formula  symmetry  theory  result
MgZr3N  Pm-3m  DFT-r2SCAN  resistivity at 300 K of a square wire 8 nm wide in r2SCAN, with any correction for spin-orbit coupling 55.8 μΩ cm; Drude lifetime of the electrons at 300 K in r2SCAN, with any correction for spin-orbit coupling 10.7 fs; phonon-limited resistivity at 77 K by Ziman's formula in r2SCAN, with any correction for spin-orbit coupling 4.90 μΩ cm; plasma energy in r2SCAN 3.72 eV; rise of the phonon-limited resistivity with temperature at 300 K in r2SCAN, with any correction for spin-orbit coupling 0.377 % per K; ratio of the highest to the lowest resistivity by direction in r2SCAN, with any correction for spin-orbit coupling 1.00
Ca4Mg3In  R-3m  DFT-r2SCAN  resistivity at 300 K of a square wire 8 nm wide in r2SCAN, with any correction for spin-orbit coupling 36.1 μΩ cm; Drude lifetime of the electrons at 300 K in r2SCAN, with any correction for spin-orbit coupling 11.5 fs; phonon-limited resistivity at 77 K by Ziman's formula 3.43 μΩ cm; plasma energy in r2SCAN, with any correction for spin-orbit coupling 4.79 eV; rise of the phonon-limited resistivity with temperature at 300 K in r2SCAN, with any correction for spin-orbit coupling 0.353 % per K; ratio of the highest to the lowest resistivity by direction in r2SCAN, with any correction for spin-orbit coupling 1.05
rhombohedral V3N2  R-3c, No. 167  DFT-r2SCAN  resistivity at 300 K of a square wire 8 nm wide in r2SCAN, with any correction for spin-orbit coupling 65.8 μΩ cm; Drude lifetime of the electrons at 300 K in r2SCAN, with any correction for spin-orbit coupling 7.7 fs; phonon-limited resistivity at 77 K by Ziman's formula in r2SCAN, with any correction for spin-orbit coupling 4.04 μΩ cm; plasma energy in r2SCAN, with any correction for spin-orbit coupling 3.41 eV; rise of the phonon-limited resistivity with temperature at 300 K in r2SCAN, with any correction for spin-orbit coupling 0.436 % per K; ratio of the highest to the lowest resistivity by direction 1.05